BaTiV2O8 (P-3m1, #164) was studied in r²SCAN, where its conduction-band effective mass equals 1.40 mₑ.
Be2SeS (P-4m2) was studied in r²SCAN, where its incompressibility equals 88 GPa.
The point defect V_Be in wurtzite BeSe (P63mc, #186) was studied in r2SCAN with HSE06 band edges (remark: further charges may be stable), where its (2-/-) CTL above the VBM equals 1.45 eV and its (2-/-) CTL below the CBM equals 2.67 eV.
Pt2PdTe4Se2 (Cm) was studied in rVV10, where its calculated energy band gap equals 0.00 eV.
YSc3Ni2 (Pmc21, #26) was studied in r²SCAN, where its shear modulus μ equals 27.1 GPa, its modulus of elasticity in tension equals 72.3 GPa, its Poisson's ratio equals 0.34, its mass per unit volume equals 4.60 g/cc, its B equals 73.4 GPa and its universal elastic anisotropy index equals 0.28.
Within r2SCAN+U, Co2FeGeO6 (R3, #146) is found to have a shear modulus μ of 96.9 GPa, a modulus of elasticity in tension of 253 GPa, a Poisson's ratio of 0.31, a mass per unit volume of 5.92 g/cc, a B of 216 GPa and a universal elastic anisotropy index of 0.18.
Within PET-OMat-S (machine-learned potential), Ba3FeSn2O9 (P-3m1) (+1.6% uniaxial strain along [11-20]) is found to have a strain energy E_s of 2.020 meV per atom and a uniaxial stress (tension positive) of 2.830 GPa.
Within r²SCAN, BaTiS3 (Cc) is found to have an electron DOS effective mass of 0.91 mₑ, an electron effective density of states (Nc) at room temperature of 2.2e+19 per cm³, a spacing of the two lowest CBs of 0.91 eV, a hole effective mass m_h* of 0.96 mₑ, a m*_DOS,h of 1.1 mₑ and a N_v at room temperature of 3e+19 per cm³.